Computed values

VNi5 (110) (C2/m) (6.3 Å thick layer) was studied in hybrid DFT (HSE06), where its workfunction equals 4.71 eV.

Ho2Ni2Pb (010) (Cmmm) (outermost layer Ho, subsurface Ni) was studied in DFT (r2SCAN), where its workfunction equals 2.97 eV.

Within DFT (r2SCAN), CuSc16Ge7Se32 (100) (P-43m) is found to have a workfunction of 4.83 eV.

The (112) surface of Fe5Ga2Al (I4/mmm) was studied in DFT (r2SCAN), where its workfunction equals 4.24 eV.

Ho2Ni2In (001) (Cmmm) (outermost layer 2 Ho, subsurface Ni2In) was studied in DFT (r2SCAN), where its workfunction equals 3.19 eV.

Within DFT (LDA), Sr2Cu2Zn (100) (Immm) (6.3 Å thick layer) is found to have a workfunction of 2.93 eV.

A film with its surfaces parallel to the (100) planes of VZnGa2 (thickness: approx. 9 Å) was studied in DFT-PBEsol, where its workfunction equals 4.43 eV.

Y3Mg5 (001) (Cmmm) (outermost layer YMg3, subsurface Y2Mg2) was studied in DFT (r2SCAN), where its workfunction equals 3.42 eV.

Within DFT (r2SCAN), MgZrNi2Bi2 (101) (I-42d) (outermost layer MgBi, subsurface Ni) is found to have a workfunction of 4.09 eV.

Within DFT (r2SCAN), FeGe2 (20-1) (C2/m) (outermost layer Ge, subsurface Ge and Fe) is found to have a workfunction of 4.70 eV.

Within DFT (r2SCAN), ScMn4Al8 (101) (I4/mmm) (outermost layer ScMn2Al2, subsurface Al) is found to have a workfunction of 4.00 eV.

The (110) surface of LiNiAl2 (Fm-3m) (no spin) was studied in DFT (r2SCAN), where its workfunction equals 3.62 eV.